{"compound": "NpPb₂TlCl₈", "space_group": "Pmmm, #47", "method": "r2SCAN+rVV10 shifted to the HSE06 gap", "long-wavelength index of refraction": 1.98, "optical permittivity ε_opt": 3.92, "real refractive index (589 nm)": 2.03, "double refraction at long wavelengths": 0.025, "refractive-index anisotropy at 589 nm": 0.030, "Vd": 26}
{"compound": "BiLuO₄", "space_group": "C2/c, #15", "system": "electrons as charge carriers", "method": "HSE06 + spin-orbit coupling", "(S²σ/τ)_max at T = 300 K [×10¹⁰ W/(m K² s)]": 2.4, "(S²σ/τ)_max at T = 600 K [×10¹⁰ W/(m K² s)]": 6.3, "(S²σ/τ)_max at T = 900 K [×10¹⁰ W/(m K² s)]": 11}
{"compound": "PtFe₃P₄", "space_group": "Pm, #6", "method": "DFT-r2SCAN", "E_f [eV per atom]": -0.37}
{"compound": "Zn₃CuCa₄", "space_group": "Pmm2, #25", "method": "DFT-r2SCAN", "E_f [eV per atom]": -0.21}